Calculated properties

tetragonal Sr2MgRh2 (space group P4/mbm)
functional: r2SCAN
average volume of strontium atoms by Bader partitioning: 19.6 Å3
average volume of magnesium atoms by Bader partitioning: 12.2 Å3
average volume of rhodium atoms by Bader partitioning: 34.3 Å3

tetragonal PtCu4Au3 (space group I4/mmm)
functional: r2SCAN
average volume of platinum atoms by Bader partitioning: 17.8 Å3
average volume of copper atoms by Bader partitioning: 10.7 Å3
average volume of gold atoms by Bader partitioning: 17.7 Å3

rhombohedral MnFeTi(PO4)3 (space group R3c)
functional: r2SCAN+U
average volume of manganese atoms by Bader partitioning: 11.6 Å3
average volume of iron atoms by Bader partitioning: 7.3 Å3
average volume of titanium atoms by Bader partitioning: 6.9 Å3
average volume of phosphorus atoms by Bader partitioning: 2.8 Å3
average volume of oxygen atoms by Bader partitioning: 15.4 Å3

tetragonal Ba2Au4Sn3Ge (space group P-4m2)
functional: r2SCAN
average volume of barium atoms by Bader partitioning: 26.8 Å3
average volume of gold atoms by Bader partitioning: 27.3 Å3
average volume of tin atoms by Bader partitioning: 23.7 Å3
average volume of germanium atoms by Bader partitioning: 21.6 Å3

tetragonal CrFeRh (space group I4mm)
functional: r2SCAN
average volume of chromium atoms by Bader partitioning: 10.8 Å3
average volume of iron atoms by Bader partitioning: 11.8 Å3
average volume of rhodium atoms by Bader partitioning: 17.6 Å3

triclinic C11H9Cl2NO5 (space group P-1)
functional: r2SCAN+rVV10
average volume of carbon atoms by Bader partitioning: 8.8 Å3
average volume of hydrogen atoms by Bader partitioning: 3.9 Å3
average volume of oxygen atoms by Bader partitioning: 16.4 Å3
average volume of nitrogen atoms by Bader partitioning: 13.0 Å3
average volume of chlorine atoms by Bader partitioning: 27.9 Å3

cubic Li15Au4 (space group I-43d)
functional: r2SCAN
average volume of lithium atoms by Bader partitioning: 4.0 Å3
average volume of gold atoms by Bader partitioning: 63.0 Å3

orthorhombic Sc4CS2 (space group Cmmm)
functional: r2SCAN
average volume of scandium atoms by Bader partitioning: 14.3 Å3
average volume of carbon atoms by Bader partitioning: 19.3 Å3
average volume of sulfur atoms by Bader partitioning: 26.1 Å3

rhombohedral K2Ge(OH)6 (space group R-3)
functional: r2SCAN
average volume of potassium atoms by Bader partitioning: 18.0 Å3
average volume of germanium atoms by Bader partitioning: 6.2 Å3
average volume of oxygen atoms by Bader partitioning: 15.2 Å3
average volume of hydrogen atoms by Bader partitioning: 2.0 Å3

trigonal Ca3Au14Bi (space group P3m1)
functional: r2SCAN
average volume of calcium atoms by Bader partitioning: 13.4 Å3
average volume of gold atoms by Bader partitioning: 21.2 Å3
average volume of bismuth atoms by Bader partitioning: 27.2 Å3

triclinic C9H6AuClN3PS3 (space group P-1)
functional: r2SCAN+rVV10
average volume of chlorine atoms by Bader partitioning: 31.0 Å3

tetragonal Ba2AgZn3Sb4 (space group P-4m2)
functional: r2SCAN+rVV10
average volume of barium atoms by Bader partitioning: 27.4 Å3
average volume of silver atoms by Bader partitioning: 22.7 Å3
average volume of zinc atoms by Bader partitioning: 17.7 Å3
average volume of antimony atoms by Bader partitioning: 32.9 Å3

monoclinic Sm2SCl4 (space group C2/c)
functional: r2SCAN
average volume of samarium atoms by Bader partitioning: 17.1 Å3
average volume of sulfur atoms by Bader partitioning: 26.4 Å3
average volume of chlorine atoms by Bader partitioning: 27.5 Å3

monoclinic RbUOSe2 (space group P21/m)
functional: r2SCAN+rVV10
average volume of rubidium atoms by Bader partitioning: 28.2 Å3
average volume of uranium atoms by Bader partitioning: 19.4 Å3
average volume of oxygen atoms by Bader partitioning: 18.4 Å3
average volume of selenium atoms by Bader partitioning: 38.9 Å3

tetragonal Rb2PtI2Br4 (space group I4/mmm)
functional: r2SCAN+rVV10
average volume of rubidium atoms by Bader partitioning: 28.7 Å3
average volume of platinum atoms by Bader partitioning: 16.8 Å3
average volume of iodine atoms by Bader partitioning: 43.1 Å3
average volume of bromine atoms by Bader partitioning: 35.7 Å3

AgV4S8 (space group C2/m)
functional: r2SCAN
average volume of silver atoms by Bader partitioning: 18.4 Å3
average volume of vanadium atoms by Bader partitioning: 8.9 Å3
average volume of sulfur atoms by Bader partitioning: 24.1 Å3

La2IrPd3Ge4 (space group P-4m2)
functional: r2SCAN
average volume of lanthanum atoms by Bader partitioning: 21.3 Å3
average volume of iridium atoms by Bader partitioning: 22.6 Å3
average volume of palladium atoms by Bader partitioning: 19.8 Å3
average volume of germanium atoms by Bader partitioning: 17.0 Å3

hexagonal Mg3CoRh2Sn3 (space group P-62m)
functional: r2SCAN
average volume of magnesium atoms by Bader partitioning: 5.8 Å3
average volume of cobalt atoms by Bader partitioning: 16.8 Å3
average volume of rhodium atoms by Bader partitioning: 26.4 Å3
average volume of tin atoms by Bader partitioning: 23.3 Å3

orthorhombic Ba2Mg5Sn3 (space group Ibam)
functional: r2SCAN
average volume of barium atoms by Bader partitioning: 30.7 Å3
average volume of magnesium atoms by Bader partitioning: 14.8 Å3
average volume of tin atoms by Bader partitioning: 54.1 Å3

orthorhombic SrCa2Cu (space group Cmcm)
functional: r2SCAN
average volume of strontium atoms by Bader partitioning: 28.8 Å3
average volume of calcium atoms by Bader partitioning: 29.5 Å3
average volume of copper atoms by Bader partitioning: 54.1 Å3

BaCoTaO5 (space group C2/c)
functional: r2SCAN+U
average volume of barium atoms by Bader partitioning: 23.2 Å3
average volume of cobalt atoms by Bader partitioning: 10.2 Å3
average volume of tantalum atoms by Bader partitioning: 9.0 Å3
average volume of oxygen atoms by Bader partitioning: 14.6 Å3

cubic Tl4CaU3O12 (space group Im-3m)
functional: r2SCAN
average volume of thallium atoms by Bader partitioning: 25.6 Å3
average volume of calcium atoms by Bader partitioning: 12.1 Å3
average volume of uranium atoms by Bader partitioning: 14.0 Å3
average volume of oxygen atoms by Bader partitioning: 14.1 Å3

monoclinic Ce2Mn2C3 (space group C2/m)
functional: r2SCAN
average volume of cerium atoms by Bader partitioning: 19.0 Å3
average volume of manganese atoms by Bader partitioning: 10.6 Å3
average volume of carbon atoms by Bader partitioning: 12.5 Å3

La2SiAs (space group Cmcm)
functional: r2SCAN+rVV10
average volume of lanthanum atoms by Bader partitioning: 24.4 Å3
average volume of silicon atoms by Bader partitioning: 28.7 Å3
average volume of arsenic atoms by Bader partitioning: 34.8 Å3

pyrite-type SiN2
functional: r2SCAN
average volume of silicon atoms by Bader partitioning: 2.9 Å3
average volume of nitrogen atoms by Bader partitioning: 9.5 Å3

SrCaPd2Zn (space group Imm2)
functional: r2SCAN
average volume of strontium atoms by Bader partitioning: 19.6 Å3
average volume of calcium atoms by Bader partitioning: 15.3 Å3
average volume of palladium atoms by Bader partitioning: 28.4 Å3
average volume of zinc atoms by Bader partitioning: 21.5 Å3

AgCuOS (space group P21/m)
functional: r2SCAN
average volume of silver atoms by Bader partitioning: 18.4 Å3
average volume of copper atoms by Bader partitioning: 9.7 Å3
average volume of oxygen atoms by Bader partitioning: 11.5 Å3
average volume of sulfur atoms by Bader partitioning: 21.0 Å3

KPbRhBr6 (space group P-31c)
functional: r2SCAN+rVV10
average volume of potassium atoms by Bader partitioning: 21.9 Å3
average volume of lead atoms by Bader partitioning: 26.4 Å3
average volume of rhodium atoms by Bader partitioning: 14.6 Å3
average volume of bromine atoms by Bader partitioning: 38.0 Å3

orthorhombic Ta3Ni2Pt3 (space group Immm)
functional: r2SCAN
average volume of tantalum atoms by Bader partitioning: 13.1 Å3
average volume of nickel atoms by Bader partitioning: 11.7 Å3
average volume of platinum atoms by Bader partitioning: 18.5 Å3

tetragonal CaZrCo4P4 (space group P4/mmm)
functional: r2SCAN
average volume of calcium atoms by Bader partitioning: 11.7 Å3
average volume of zirconium atoms by Bader partitioning: 13.2 Å3
average volume of cobalt atoms by Bader partitioning: 11.1 Å3
average volume of phosphorus atoms by Bader partitioning: 15.9 Å3

SrCa15 (space group P4/mmm)
functional: r2SCAN
average volume of strontium atoms by Bader partitioning: 32.2 Å3
average volume of calcium atoms by Bader partitioning: 44.6 Å3

hexagonal Y3RhIr2In3 (space group P-62m)
functional: r2SCAN
average volume of yttrium atoms by Bader partitioning: 15.2 Å3
average volume of rhodium atoms by Bader partitioning: 22.9 Å3
average volume of iridium atoms by Bader partitioning: 29.1 Å3
average volume of indium atoms by Bader partitioning: 21.2 Å3